We ran PET-OMat-S (machine-learned potential) on NiAg2Cu4 intermetallic (space group R3m, #160) and found that its volume of the unit cell (hexagonal axes) is 283.0 Å³ and its number of atoms in the cell is 21.
We ran PBE on ordered In0.25Al0.75As0.5P0.5 (space group C2, #5) and found that its volume of the unit cell is 378.6 Å³ and its number of atoms in the cell is 16.
We ran r2SCAN on ZnCd4S4Se (space group P1, #1) and found that its volume of the unit cell is 247.8 Å³, its number of formula units Z is 1 and its volume per atom is 24.78 Å³.
We ran SevenNet-0 (machine-learned potential) on FeCo2Ni intermetallic (space group P4/mmm, #123) and found that its volume of the unit cell (4 atoms) is 40.60 Å³ and its volume per atom is 10.15 Å³.